Calculated properties

Calculations on Cu4PdCa [No. 216] with DFT-r2SCAN yield an ωp of 4.94 eV, an RMS Fermi velocity of 7.16 ×10⁵ m/s and a ρ·λ of 14.6 ×10⁻¹⁶ Ω m². With DFT-r2SCAN, we obtain for Al3Pt2MgCa2 [No. 8] an ωp of 4.16 eV, an RMS Fermi velocity of 5.57 ×10⁵ m/s, a ρ·λ of 16.9 ×10⁻¹⁶ Ω m², a smallest principal plasma frequency of 3.10 eV, a ħω_p (max) of 4.90 eV and a ρλ product along the best axis of 12.3 ×10⁻¹⁶ Ω m². With DFT-HSE06, we obtain for TiAl3-type Pd3In [I4/mmm] (+2% biaxial strain in the (110) plane) a volume per atom of 16.3 Å³ per atom. With DFT-HSE06, we obtain for a nearest-neighbor Ge_Y–Zr_Y pair in C-type yttria (remark: some electrons of Ge_Y(-2) may be the host's own) a binding energy Eb for (Ge_Y–Zr_Y)^{-2} from Ge_Y^{-2} + Zr_Y^{0} (> 0 is attractive) of 0.98 eV. Calculations on delafossite CuScO2 [R-3m] with DFT-r2SCAN yield a root mean square displacement (RMSD) of oxygen atoms along a single axis at 0 K of 5.2 pm, a root mean square displacement (RMSD) of oxygen atoms along a single axis at 300 K of 7.7 pm, a root mean square displacement (RMSD) of scandium atoms along a single axis at 0 K of 4.2 pm, a root mean square displacement (RMSD) of scandium atoms along a single axis at 300 K of 7.7 pm, a root mean square displacement (RMSD) of copper atoms along a single axis at 0 K of 5.2 pm and a root mean square displacement (RMSD) of copper atoms along a single axis at 300 K of 12.3 pm. Calculations on Pt2Rh3Fe [No. 123] with DFT-r2SCAN yield a Fermi-level density of states g(EF) in the presence of SOC of 1.15 per eV per atom and a SOC-corrected cohesive energy of 5.19 eV per atom. Calculations on In2Se3-oct on GaTe with HSE06 with r²SCAN's spin-orbit shift yield a computed band gap Eg of the bottom layer of 2.105 eV and a computed band gap Eg of the top layer of 1.504 eV. Calculations on As on Se's site in CdAlAsSe [R3m] with r²SCAN+rVV10 with HSE06 band edges (remark: further charges may be stable) yield a no. of unpaired e⁻ (charge 0) of 1 and a no. of unpaired e⁻ (charge -1) of 0.00.